First-principles data

MgTiAg4 [Cmmm]; PBEsol+DMFT; electronic heat capacity coefficient γ 8.412 mJ/(mol K²)
NiGa₂S₄ (nickel gallium sulfide) [C2]; r2SCAN meta-GGA; vibrational entropy (50 K) 18.9 J/(mol K); vibrational entropy (100 K) 60.2 J/(mol K); vibrational entropy (200 K) 137.9 J/(mol K); vibrational entropy (298 K) 196.0 J/(mol K); vibrational entropy (600 K) 310.8 J/(mol K); vibrational entropy (1000 K) 398.3 J/(mol K)
2H-vanadium ditelluride (VTe2) [P6₃/mmc], at the lattice parameters of MoTe₂; PBEsol+DMFT; electronic heat capacity coefficient γ 19.908 mJ/(mol K²)
BaPdInSn [R3m]; r2SCAN meta-GGA; energy above hull 66 meV/atom; cohesive energy 3.61 eV/atom; states at Fermi level 0.50 per eV per atom; unenhanced Sommerfeld coefficient 4.72 mJ/(mol K²); density 6.71 g/cm³; formation energy with spin-orbit coupling -0.664 eV/atom